Crystal & Symmetry & Case & Functional & Highest phonon energy [meV] \\
\hline
CoSbTe & #31 & - & PBEsol + SOC & 33 \\
C54 TiGe2 & Fddd & - & r2SCAN & 39 \\
anti-CdI2-type Ti$_2$O & #164 & - & r2SCAN & 65 \\
MgZn3Se4 & P-43m & electrons & PBEsol on HSE06 bands & 39 \\
Sc$_2$GeSe & #166 & - & r2SCAN & 35 \\